At the r2SCAN level, Rh5Ir6Cu (#71) shows a C_abs/V of a small sphere in water (400–700 nm) of 6.8 μm²/μm³ and a C_abs/V of a small sphere in water (700–1350 nm) of 1.5 μm²/μm³.